First-principles data

- Er<sub>3</sub>NiGaS<sub>7</sub> (P6<sub>3</sub>, #173), temperature: 300 K: r2SCAN meta-GGA cutoff frequency for 50% of the phonon heat transport 35 cm⁻¹, cutoff frequency for 90% of the phonon heat transport 86 cm⁻¹